Computed values

PET-OMat-S (machine-learned potential) predicts that TaRh$_{2}$ (space group C2/m) has a volume of the conventional unit cell (Z = 4) of 183.7 Å³ and a volume per atom of 15.31 Å³.

revTPSS gives Hf$_{2}$SnGeO$_{8}$ (space group Immm) a unit-cell volume (24 atoms) of 282.3 Å³.

DFT-r2SCAN gives Ca$_{3}$Cu$_{2}$Ga$_{4}$ (space group C2/m) a cell volume V (Z = 2) of 374.6 Å³ and a volume per atom of 20.81 Å³.

vdW-DF3-opt1 gives Sb$_{2}$H$_{8}$IBr (space group P4mm) a cell volume V of 188.1 Å³ and a number of formula units Z of 1.

DFT-PBE predicts that rutile WO$_{2}$ (space group P4$_{2}$/mnm) has a volume of the conventional unit cell of 67.43 Å³ and a number of atoms in the cell of 6.

DFT-PBEsol gives Ba2LaNa3O6 (space group P4/mmm) a unit cell volume of 213.7 Å³ and a number of formula units Z of 1.

OFR2 gives MnFe$_{3}$C (space group Pm$\bar{3}$m) a unit cell volume of 51.05 Å³ and a number of atoms in the cell of 5.

DFT-PBEsol predicts that TiRuSi (space group Pnma) has a unit cell volume of 170.0 Å³ and a number of formula units Z of 4.

DFT-PBEsol predicts that Zn$_{2}$SO (space group P3m1) has a unit-cell volume of 61.17 Å³, a number of formula units Z of 1 and a volume per atom of 15.29 Å³.

DFT-r2SCAN predicts that Ta$_{3}$Ag$_{2}$ (space group I4/mmm) has a cell volume V of 175.8 Å³ and a number of atoms in the cell of 10.

PET-MAD-S 1.6 (machine-learned potential) predicts that beta-cristobalite AlPO$_{4}$ has a volume of the unit cell (24 atoms) of 420.6 Å³.

DFT-PBEsol predicts that Si2CGe (space group P3m1) has a volume of the unit cell of 178.4 Å³ and a number of atoms in the cell of 12.

DFT (LDA) predicts that Ti$_{3}$Ru$_{3}$Si$_{2}$Ge (space group P$\bar{6}$) has a cell volume of 125.3 Å³, a number of formula units Z of 1 and a volume per atom of 13.93 Å³.

DFT-PBEsol predicts that Ba$_{2}$InSbS$_{5}$ (space group Cmc2$_{1}$) has a conventional cell volume of 941.7 Å³ and a number of atoms in the cell of 36.

PBEsol+U predicts that LuHf2Zr (space group Pmm2) has a conventional cell volume of 91.45 Å³ and a number of formula units Z of 1.

DFT-r2SCAN predicts that MnCoRh$_{2}$ (space group P4/mmm) has a unit cell volume of 54.32 Å³ and a number of formula units Z of 1.